Computed values

At the r2SCAN+D4 level, HAsOI₂ in P-1 shows a unit cell volume (10 atoms) of 275.3 Å³.

At the DFT-r2SCAN level, NiAs₂O₄ in P4₂/mbc shows a unit cell volume of 382.2 Å³ and a number of formula units Z of 4.

At the PET-OMAD-S (machine-learned potential) level, CaMgSn in P6₃mc shows a unit cell volume (6 atoms) of 155.6 Å³ and a volume per atom of 25.94 Å³.

At the r2SCAN+rVV10 level, NbWS₅ in P2₁/m shows a unit cell volume (14 atoms) of 269.0 Å³.

According to PET-OMat-S (machine-learned potential), Ta3FeS6 in P6322 has a unit cell volume of 332.6 Å³, a number of atoms in the cell of 20 and a volume per atom of 16.63 Å³.

At the DFT-PBEsol level, SnSi2 in Pm shows a unit cell volume (Z = 4) of 292.2 Å³.

According to PET-OMAD-S+D3(BJ) (machine-learned potential), indium(II) telluride (InTe) in C2/m has a unit cell volume of 222.5 Å³ and a number of formula units Z of 4.

According to DFT-r2SCAN, Sc2Mg3Zn7 in P-3m1 has a unit cell volume of 204.5 Å³, a number of atoms in the cell of 12 and a volume per atom of 17.04 Å³.

At the DFT-PBEsol level, RbLiNa2SeS in Imm2 shows a unit cell volume (24 atoms) of 623.0 Å³ and a volume per atom of 25.96 Å³.

According to DFT-r2SCAN, VHfTaC₃ in Imm2 has a unit cell volume (12 atoms) of 130.6 Å³ and a volume per atom of 10.88 Å³.

At the r2SCAN+SOC level, HfAu₃ in I4/mmm shows a unit cell volume of 143.1 Å³ and a number of atoms in the cell of 8.

According to DFT-r2SCAN, CeSi2 in I41/amd has a unit cell volume of 236.5 Å³ and a number of formula units Z of 4.